{"formula": "La4GeSe3", "sg": "Pm-3m", "xc": "r2SCAN+rVV10", "bulk modulus K [GPa]": 72}
{"formula": "tetragonal silver zinc gallium telluride AgZn2GaTe4", "sg": "No. 121", "xc": "HSE06 + spin-orbit coupling", "thermopower S (undoped, T = 900 K) [μV/K]": -463}
{"formula": "tetragonal In3BN2P2", "sg": "No. 115", "case": "biaxially strained by +0.75% in the (001) plane", "xc": "HSE06", "lowest ω_opt(Γ) (< 0 if imaginary) [cm^-1]": 77.55}
{"formula": "monoclinic Ag2HgSiSe3Te", "sg": "No. 8", "case": "biaxially strained by +1.5% in the (001) plane", "xc": "r2SCAN", "remark": "without LO-TO splitting", "highest-frequency Γ mode without LO–TO splitting [cm^-1]": 392}